Computed values

- Cu₃IrTi₄ (space group P4mm): DFT-PBEsol second-order elastic constant C33 202.4 GPa, second-order elastic constant C44 98.79 GPa, polycrystalline Poisson's ratio ν (Hill average) 0.328, polycrystalline P-wave velocity 5.387 km/s, polycrystalline transverse sound velocity 2.727 km/s, elastic-constant Debye temperature TD 376.4 K
- CoHf₂ (space group I4/mcm): DFT-HSE06 second-order elastic constant C33 256.6 GPa, second-order elastic constant C44 36.94 GPa, polycrystalline Poisson's ratio ν (Hill average) 0.402